{"formula": "C7H13Cl2N", "sg": "P212121", "case": "at 1 GPa", "xc": "HSE06+D3(BJ)", "remark": "doubtful: the cell isn't fully relaxed", "theoretical minimum direct energy gap [eV]": 6.616}
{"formula": "BeCdZn2TeSe3", "sg": "Pm", "xc": "DFT-PBEsol", "theoretical minimum direct energy gap [eV]": 0.397}